Calculated properties

[r2SCAN meta-GGA] BaIn6Mg2Sr (C222), -1.5% biaxial strain in the (001) plane: a-axis lattice constant = 6.637 Å, unit-cell parameter b = 12.46 Å, unit cell dimension c = 6.808 Å, crystal density = 5.676 g/cm^3, average nearest-neighbor distance = 3.015 Å, d_min(Ba–first shell) = 3.604 Å
[r2SCAN meta-GGA] AsNSr6 (C2/m), -3% uniaxial strain along [100]: a-axis lattice constant = 7.148 Å, unit-cell parameter b = 13.11 Å, unit cell dimension c = 7.120 Å, crystal density = 3.200 g/cm^3, average nearest-neighbor distance = 2.711 Å, d_min(N–first shell) = 2.634 Å